| formula | space group | system | method | remark | result |
|---|---|---|---|---|---|
| YLaCs2Se4 | P-3m1 | - | r2SCAN+rVV10 | - | hull distance 10 meV/atom; cohesive energy (E_coh) 4.68 eV/atom; crystal density 4.98 g/cc |
| PdLa2BaO5 | P4/mbm | Mg incorporated on the La sublattice (Mg(La)) | r2SCAN with HSE06 band edges | further charges may be stable | unpaired-spin count for q = 0 1; unpaired-spin count for q = -1 0.00 |
| La2Zr2O7 | C2/m | (010) surface, ending in La over 2 O, from the bulk band edges | HSE | - | E_vac − E_CBM 0.5 eV |
| GaNiV6 | Pm-3 | - | r²SCAN | - | intensity reflection coefficient at 450 nm 59 %; intensity reflection coefficient at 550 nm 66 %; intensity reflection coefficient at 633 nm 68 %; intensity reflection coefficient at 650 nm 69 % |
| WMo5Nb2Ta4 | I4/mmm | - | r²SCAN | - | theoretical energy band gap 0.0 eV |
| Ba3P2O8(0001)/barium oxide (100) interface | - | - | r2SCAN+rVV10 | - | ideal work of separation 0.45 J m-2; minimum atom–atom distance between film and substrate 2.61 Å; interfacial dipole energy -0.66 eV |
| Ga4La3Si6 | P-3m1 | - | r²SCAN | - | intensity reflection coefficient at 450 nm 50 %; intensity reflection coefficient at 550 nm 47 %; intensity reflection coefficient at 633 nm 49 %; intensity reflection coefficient at 650 nm 50 % |
| In5N2P3 | Cm | (010) surface, 7.8 Å film | optB88-vdW | - | E_vac − E_VBM 5.3 eV |
| ZnSnB2O6 | R-3 | at 600 K | r²SCAN | - | κ_lat (a axis) 5.4 W/(m·K); lattice thermal conductivity along the b axis 5.4 W/(m·K); c-axis lattice thermal conductivity 4.1 W/(m·K) |
| BaMn2P2O8 | R-3 | - | r2SCAN+U | - | magnetization M 0.0 Bohr magnetons per atom |
| IrNaS2(10-10) slab | P-3m1 | 12.6 Å film | SCAN | - | E_vac − E_CBM 4.1 eV |
| YLa3O8 | Cm | - | MACE-MPA-0 (machine-learned potential) | - | lowest zone-center optical phonon frequency (negative if imaginary) 95.95 cm⁻¹ |
| BaZn2B2O6 | P212121 | - | HSE | - | theoretical minimum direct band gap 5.31 eV; theoretical band gap including spin-orbit coupling 5.20 eV |
| Sn2Ag | I4/mcm | - | r²SCAN | - | nearest-neighbour Ag–Ag distance 2.92 Å; NN Ag–Sn separation 3.01 Å |
| AlNiCoNb | F-43m | -1% uniaxial strain along [111] | HSE | doubtful | V/N 13 Å³/atom |
| Al2PtPd8 | C2/m | - | r²SCAN | - | N_4d(EF) of Pd in states/(eV·Pd atom) 0.79; N_5d(EF) of Pt in states/(eV·Pt atom) 1.19; N_3p(EF) of Al in states/(eV·Al atom) 0.14 |
| Au8CuSi2 | Immm | - | r²SCAN | - | colour parameter L* 86; a* 0.00; colour coordinate b* 5; chroma in the CIE L*a*b* colour space 5 |
| NbBr4 | C2/m | at 300 K | r2SCAN+rVV10 | - | κ_lat (a axis) 0.69 W/(m·K); lattice thermal conductivity along the b axis 4.3 W/(m·K); c-axis lattice thermal conductivity 0.69 W/(m·K) |
| In3Tl2CsBr6 | C2/m | - | HSE | - | theoretical energy band gap 2.5 eV |
| Bi2CoO7S | Pbcm | - | HSE | - | ε_inf 3.92; RI 1.98; optical anisotropy Δn 0.124; sub-gap reflectivity R 0.108; electronic polarizability volume 17.6 Å³ per formula unit |
| rhombohedral YOF | R-3m | C incorporated on the O sublattice (C(O)) | r2SCAN with HSE06 band edges | further charges may be stable | zero-phonon energy for electron capture at a centre of charge +2 3.39 eV; relaxation energy E_rel (electron capture, initial charge +2) 1.35 eV; mean phonon energy of the q → q − 1 electron-capture transition with q = +2 67 meV; classical ΔEb for nonradiative electron capture at charge +2 0.76 eV; emission peak energy for radiative electron capture in charge state +2 2.03 eV; PL FWHM (300 K, electron capture, initial charge +2) 0.77 eV |
| rocksalt SnTe | Fm-3m | Rh incorporated on the Sn sublattice (Rh(Sn)), 1 in 16 | HSE | - | largest on-site spin moment 0.589 μB |
| YbMg2Bi2 | P-3m1 | - | r2SCAN+rVV10 | - | DOS at EF 0.089 per eV per atom |
| SrBi2O4(100)/aluminum antimonide (110) interface | - | - | r2SCAN+rVV10 | - | ideal work of separation 0.807 J m-2; minimum atom–atom distance between film and substrate 1.79 Å; interfacial dipole energy -3.00 eV |